Calculations on Li2S [Pnma] with DFT-r2SCAN yield an electron density-of-states effective mass of 1.8 mₑ, a 300 K effective density of conduction-band states N_C of 5.9e+19 cm⁻³, a CB1–CB2 separation of 0.70 eV, a hole effective mass m_h* of 0.98 mₑ, a density of states effective mass of holes of 1.8 mₑ and a 300 K effective density of valence-band states N_V of 5.9e+19 cm⁻³.